Calculated properties

1. ZrSi2-type HfGe2 (001) on SiO2 (100) [I-42d]: r²SCAN+rVV10 with HSE06 band edges (remark: this method failed a lab check: a barrier's change between two metals on one substrate) electron barrier 3.20 eV, hole barrier 4.63 eV
2. Ba2ClP [R-3m, no. 166], hole carriers: r²SCAN + SOC (remark: The undoped crystal's own electrons and holes change the coefficient by 10 μV/K or more up to 10¹⁸ per cm³ at 900 K, and the second set's often at heavier doping and lower temperature too. Those values hang on the gap, and on giving electrons and holes the same relaxation time. r2SCAN usually makes a gap too narrow. HSE06 gives these bands a gap of 1.81 eV) Seebeck coefficient at 900 K (doping 1e+18 per cm³) 406 μV/K, Seebeck coefficient at 900 K (doping 1e+19 per cm³) 667 μV/K, Seebeck coefficient at 900 K (doping 1e+20 per cm³) 475 μV/K, Seebeck coefficient at 900 K (doping 1e+21 per cm³) 279 μV/K
3. germanium, sulfur at a substitutional site neighboring silicon at a substitutional site: hybrid DFT (HSE06) (remark: shallow levels aren't counted) highest stable charge 2 e, lowest stable charge 0 e
4. CuNd3S7Si [P63, no. 173], at 300 K: DFT (r2SCAN) lattice thermal conductivity 2.7 W/(m K), isotopically pure lattice thermal conductivity 2.7 W/(m K), lattice thermal conductivity in 100 nm grains 1.7 W/(m K), lattice thermal diffusivity 1.6 mm²/s, isochoric heat capacity 1.71 MJ/(m³ K), heat capacity weighted anharmonic linewidth percent of frequency 1.4
5. BCY [C2/m, no. 12]: DFT (r2SCAN) interband ε2 (3 eV) 5.9, interband ε2 (5 eV) 4.6
6. ordered LiBaP0.5As0.5 [P-6m2, no. 187]: PET-OMat-S+D3(BJ) (machine-learned potential) formation energy -1.0 eV per atom
7. strontium peroxide [Pnma, no. 62]: DFT (r2SCAN) hydrostatic bulk modulus 70.4 GPa
8. anatase TiO2 [I41/amd], Li on Ti's site: r²SCAN with HSE06 band edges unpaired electrons (charge +2) 1, unpaired electrons (charge 0) 1, unpaired electrons (charge -1) 0.00, unpaired electrons (charge -3) 0.00
9. Ba3In2Sn2 [C2/m]: DFT (r2SCAN) volume 38 Å³ per atom
10. HfAg2Zn3 [P6/mmm]: DFT (r2SCAN) volume 17 Å³ per atom
11. ordered ZnTe0.875Se0.125 [P-42m, no. 111]: r²SCAN+rVV10 density 5.66 g/cm³, energy above competing phases 8 meV/atom, cohesive energy 2.65 eV/atom
12. Ag6CuF12 [P-1, no. 2]: r²SCAN+U nearest neighbours (Cu–F) 1.90 Å, nearest neighbours (Ag–F) 2.10 Å
13. CoOSeSr [P63mc, no. 186]: DFT (r2SCAN) field gradient Vzz (Se) -6.08 ×10²¹ V/m², field gradient's asymmetry (Se) 0.12
14. I4K2O20U3 [P-1, no. 2]: DFT (r2SCAN) formation energy -1.8 eV per atom
15. CoHfRbS3 [P21/m, no. 11]: DFT (r2SCAN) field gradient Vzz (Rb) -4.54 ×10²¹ V/m², field gradient's asymmetry (Rb) 0.68, quadrupole coupling size (Rb) 14.7 MHz, highest NQR line (Rb) 7.86 MHz, field gradient Vzz (Co) 2.00 ×10²¹ V/m², field gradient's asymmetry (Co) 0.29
16. CaZrO3/LaLu0.5Ga0.5O3 heterostructure on LaInO3(001): a dielectric-dependent hybrid + SOC hole barrier from the first layer into the second -0.779 eV, computed first layer's gap 5.945 eV, computed second layer's gap 6.408 eV
17. Na2O8PdSe2 [P-1, no. 2]: DFT (r2SCAN) field gradient Vzz (Na) 0.83 ×10²¹ V/m², field gradient's asymmetry (Na) 0.57, quadrupole coupling size (Na) 2.10 MHz, highest NQR line (Na) 1.10 MHz, field gradient Vzz (Se) -6.35 ×10²¹ V/m², field gradient's asymmetry (Se) 0.75
18. IrLaO6Sr2 [C2/m, no. 12]: DFT (r2SCAN) formation energy -2.5 eV per atom
19. Na2PuS4U [P2/m, no. 10]: hybrid DFT (HSE06) computed band gap 0.5 eV
20. FOSr [C2/m, no. 12], on the lattice of CaOF: DFT (r2SCAN) lowest optical phonon at the zone centre (negative if imaginary) 30.95 cm⁻¹, mean electronic relative permittivity 2.678, long-wavelength refractive index (mean over directions) 1.636
21. S [P3121]: r²SCAN+rVV10 density 2.15 g/cm³, cohesive energy 3.03 eV/atom; vs experiment: S (Fddd): cohesive energy = 277 kJ/mol, or 2.871 eV per atom (atomization enthalpy at 298 K); S (rhombic α, Fddd): density = 2.07 g/cm³ (293 K)
22. Br4O3Pa2 [C2/m, no. 12]: r²SCAN+rVV10 electron density of states mass 20 m_e, effective density of conduction states at 300 K 2.3e+21 per cm³, distance to the next conduction band 0.00 eV, hole mass 1.1 m_e, hole density of states mass 1.8 m_e, effective density of valence states at 300 K 6.3e+19 per cm³
23. Cl9Mn2PdTl3 [P-3m1, no. 164]: r²SCAN+U+rVV10 band centre from the valence band top (filled shells, Pd 4d) -1.92 eV, electrons per atom (filled shells, Cl 3p) 5.5, band centre from the valence band top (filled shells, Cl 3p) -2.38 eV
24. Fe4Si2Zr [Pnnm, no. 58], (201)-oriented surface: DFT (r2SCAN) work function 4.3 eV